Simulation summary

We ran r2SCAN meta-GGA on Al2SnO5 [Cmcm] and found that its unit cell volume is 350.1 Å³ and its number of atoms in the cell is 32.

When K$_3$NaMo$_2$O$_8$ [C2/c] is calculated with r2SCAN meta-GGA, the cell volume (56 atoms) is 948.6 Å³.